First-principles data

r²SCAN gives AgZn4 (Immm) a Re(ε) at 633 nm of -29 and an imaginary part of the dielectric constant at a wavelength of 633 nm of 17.